Computed values

Compound & Space group & Case & Theory & Remark & Result \\
\hline
cotunnite HfO$_{2}$ & Pnma & N atom occupying an O lattice site, 4c (0.48, 0.25, 0.84) & r²SCAN with HSE06 band edges & further charges may be stable & full width at half maximum of the emission band at 300 K for electron capture at charge 0 0.69 eV \\
Fe$_{4}$AlGe & C2/m & - & PBEsol+DMFT at 600 K with a fixed double counting, paramagnetic & - & calculated paramagnetic-phase band gap from dynamical mean-field theory 0.0 eV; highest DMFT-calculated instantaneous local moment along the quantization axis 2.30 μ_B; largest screened local moment along one axis from paramagnetic DMFT 1.80 μ_B \\
ZrNiPdSn & F-43m & - & r2SCAN & - & reflectance dip wavelength 440 nm; reflectance R(λ$_{dip}$) 42 % \\
La$_{4}$CoSnBi & Cmcm & - & r2SCAN & - & Sn 5s orbital occupancy per atom 1.4; mean energy of the filled tin 5s states measured from the Fermi level -6.81 eV; Sn 5p orbital occupancy per atom 3.2; mean energy of the filled tin 5p states measured from the Fermi level -1.39 eV; Bi 6s orbital occupancy per atom 1.6; mean energy of the filled bismuth 6s states measured from the Fermi level -10.79 eV \\
Cu2HgSnSe3S & Cm & - & r²SCAN + spin-orbit coupling & The undoped crystal's own electrons and holes change the coefficient by 10 μV/K or more up to 10¹⁹ per cm³ at 300 K, up to 10²⁰ at 600 K and up to 10²⁰ at 900 K, and the second set's often at heavier doping and lower temperature too. Those values, of which some even have their sign reversed, hang on the gap, and on giving electrons and holes the same relaxation time. r2SCAN can close a real gap. HSE06 gives these bands a gap of 0.40 eV & undoped σ/τ along the least conducting axis at 300 K 0.68 ×10¹⁸ per Ω m s; undoped σ/τ along the least conducting axis at 600 K 2.1 ×10¹⁸ per Ω m s; undoped σ/τ along the least conducting axis at 900 K 4.5 ×10¹⁸ per Ω m s \\
Sc$_{3}$Ir & Cmcm & - & r2SCAN & - & color coordinate L* 77; a* value -2; CIELAB b* 9; C*$_{ab}$ 9 \\
Ba2La2Cu2S4TeSe & Amm2 & - & PBEsol & - & maximum zone-centre vibrational frequency of the computational cell 265.5 cm⁻¹ \\
Co2N & Pnnm & - & HISS & doubtful: it relaxed to a cell whose proportions differ from the given one's by over 8% & lowest zone-centre optic mode frequency (negative when imaginary) -754.2 cm⁻¹ \\
MnRuRh$_{4}$ & P4/mmm & - & r2SCAN & - & PDOS(E$_{F}$) of manganese 3d orbitals per eV per atom of Mn 0.54; PDOS(E$_{F}$) of ruthenium 4d orbitals per eV per atom of Ru 0.99; PDOS(E$_{F}$) of rhodium 4d orbitals per eV per atom of Rh 1.06 \\
(100) RbCl$_{2}$ surface & I4/mmm & slab thickness = 4.5 Å & TASK & - & surface IP 6.5 eV \\
largely disordered SrZr/amorphous Al$_{2}$O$_{3}$, with 2 O/nm² at the interface & - & - & r²SCAN with HSE06 band edges & a learned potential made the glass; doubtful & barrier height Φ$_{Bp}$ 5.289 eV \\
SrHgCd & P-6m2 & - & r2SCAN & - & ⟨V$_{Bader}$⟩(Sr) 21.0 Å3; ⟨V$_{Bader}$⟩(Hg) 35.4 Å3; ⟨V$_{Bader}$⟩(Cd) 30.6 Å3 \\
SrMg3PbN4 & Cm & - & PBEsol & doubtful & orientationally averaged effective hole mass (harmonic average) 1.091 mₑ \\
CrCuGa$_{2}$ & P4/mmm & - & r2SCAN & - & E$_{f}$ -0.1 eV per atom \\
MgHfWO$_{6}$ & P4$_{2}$nm & - & r²SCAN shifted to the HSE06 gap & - & refractive index for 589 nm light polarised normal to the c axis 2.20; refractive index for 589 nm light polarised parallel to the c-axis 2.28 \\
K2SrCu(NO2)6 & Fmmm & - & r2SCAN & - & shear modulus of elasticity 13.9 GPa; Young's modulus (Y) 36.9 GPa; Poisson ratio 0.32; ρ 2.85 g/cm3; K 34.5 GPa; A^U 2.0 \\
Al$_{4}$SeS$_{3}$ & Cm & - & HSE06+D3(BJ) & - & calculated direct band gap 1.860 eV; orientationally averaged effective hole mass (harmonic average) 0.526 mₑ; Hill shear modulus 22.82 GPa; VRH Young's modulus 57.25 GPa; ν (Hill average) 0.254 \\
Ti$_{2}$InC & R$\bar{3}$m & - & r2SCAN & - & electronic density of states at the Fermi level N(E$_{F}$) 0.32 per eV per atom \\
Y$_{3}$Pd$_{4}$ & R$\bar{3}$ & - & r2SCAN & - & compression modulus 100 GPa \\
WPd$_{4}$Au & Pmmm & - & r2SCAN & - & color coordinate L* 84; a* value 0.00; CIELAB b* 1; C*$_{ab}$ 1 \\
Y$_{2}$AlSi & Amm2 & - & r2SCAN & - & PDOS(E$_{F}$) of yttrium 4d orbitals per eV per atom of Y 0.49; PDOS(E$_{F}$) of aluminum 3p orbitals per eV per atom of Al 0.19; PDOS(E$_{F}$) of silicon 3p orbitals per eV per atom of Si 0.087 \\
Ni$_{21}$In$_{2}$P$_{6}$ & Fm$\bar{3}$m & - & r2SCAN & - & E$_{f}$ -0.4 eV per atom \\
Mg$_{4}$CuGa$_{5}$ & I4 & - & r2SCAN & - & plasma energy ħω_p 4.19 eV; rms band velocity at the Fermi level 7.11 ×10⁵ m/s; bulk resistivity × electron mean free path 20.6 ×10⁻¹⁶ Ω m²; lowest plasma frequency ω$_{p}$ 4.12 eV; largest principal plasma frequency 4.23 eV; ρλ along the most favorable axis 19.5 ×10⁻¹⁶ Ω m² \\
PbTi$_{3}$O$_{7}$ & P2$_{1}$/m & Bi atom occupying a Pb lattice site & r²SCAN with HSE06 band edges & further charges may be stable & number of unpaired electrons in the +1 charge state 0.00; number of unpaired electrons in the 0 charge state 1 \\